Calculated properties

crystal & theory & result \\
\hline
P43212 ZnP2(001) on Fd-3m Si(100) & r2SCAN+rVV10 & shortest distance across the interface 2.26 Å; interfacial dipole shift -0.392 eV \\
K(100)/Ta$_3$N$_5$(110) interface & r2SCAN+rVV10 & shortest distance across the interface 2.82 Å; interfacial dipole shift -2.03 eV \\
Ru$_5$Si$_3$(110)/MoO$_3$(100) interface & r2SCAN+rVV10 & shortest distance across the interface 1.96 Å; interfacial dipole shift -1.95 eV \\
In(110)/cubic BN(110) interface & r2SCAN+rVV10 & shortest distance across the interface 2.40 Å; interfacial dipole shift -0.610 eV \\
hexagonal Co(0001)/ZrS$_3$(001) interface & r2SCAN+rVV10 & shortest distance across the interface 2.16 Å; interfacial dipole shift 0.298 eV \\
SiO$_2$(100) (P4$_1$2$_1$2)/SrY$_2$O$_4$(001) interface & r2SCAN+rVV10 & shortest distance across the interface 1.58 Å \\
NbB(010)/YScO$_3$(001) interface & r2SCAN+rVV10 & shortest distance across the interface 1.99 Å; interfacial dipole shift 1.69 eV \\
TiSb$_2$(110)/AlGaN$_2$(100) [wurtzite (11-20)] interface & r2SCAN+rVV10 & shortest distance across the interface 2.00 Å; interfacial dipole shift 0.83 eV \\
P-3m1 Sb2Te(0001) on P41212 TeO2(101) & r2SCAN+rVV10 & shortest distance across the interface 3.23 Å; interfacial dipole shift -0.0691 eV \\
SiC$_2$N$_4$(100)/BaHCl(001) interface & r2SCAN+rVV10 & shortest distance across the interface 2.17 Å \\
Pm-3m PrHg(110) on F-43m BN(110) & r2SCAN+rVV10 & shortest distance across the interface 2.47 Å; interfacial dipole shift -1.16 eV \\
TaB(010)/InGaO$_3$(10-10) interface & r2SCAN+rVV10 & shortest distance across the interface 2.24 Å; interfacial dipole shift 0.28 eV \\